DFT results

| Crystal | Space group | Functional | Result |
|---|---|---|---|
| GdLaO3 | Pnma | an estimate of Ce³⁺'s light (r2SCAN+U ΔSCF and a learned potential's force constants, scaled to measurement) | estimated Ce³⁺ 5d→4f emission energy 3.22 eV |
| Tl2CrUCl8 | P-1 | r2SCAN+U+rVV10 shifted to the HSE06 gap | zero-frequency electronic refractive index 1.88; ε_inf 3.52; refractive index at 589 nm 1.95; Δn(λ → ∞) 0.114; optical birefringence at 589 nm 0.206; lowest photon energy with direct absorption coefficient α_dir ≥ 1 μm⁻¹ 2.52 eV |
| ordered NaBa0.5Sr0.5Bi | P-4m2 | PET-OMAD-S (machine-learned potential) | E_form -0.69 eV atom⁻¹ |
| Rh5Nb4As5 | I-4 | r2SCAN meta-GGA | convex hull distance ΔE_hull 17 meV per atom; E_coh 5.45 eV atom⁻¹; mass density 8.10 g/cm3 |
| AlSiO3 | P-31m | r2SCAN meta-GGA | ratio of bulk to shear moduli (K/G) 1.73; longitudinal sound velocity 9.65 km s⁻¹; speed of sound (transverse waves) 5.52 km s⁻¹; average acoustic velocity 6.13 km s⁻¹; θ_Debye 827 K; κ_ph,min 2.4 W m-1 K-1 |
| V3O7(OH) | P21/m | r2SCAN+rVV10 shifted to the HSE06 gap | n(589 nm) at 3° from the a axis 2.24; n (E ∥ b, λ = 589 nm) 2.38; refractive index n for 589 nm light polarised almost normal to the a–b plane 2.48 |
| GaPt3Ca2Si4 | P-4m2 | r2SCAN meta-GGA | reflectance at a wavelength of 450 nm 46 %; reflectance at a wavelength of 550 nm 44 %; reflectance at a wavelength of 633 nm 60 %; reflectance at a wavelength of 650 nm 61 % |
| weberite-type InNiAg2F7 | - | r2SCAN+U | m*_h,b 22 mₑ; m_h* along c 40 mₑ; hole effective mass along [100] 42 mₑ |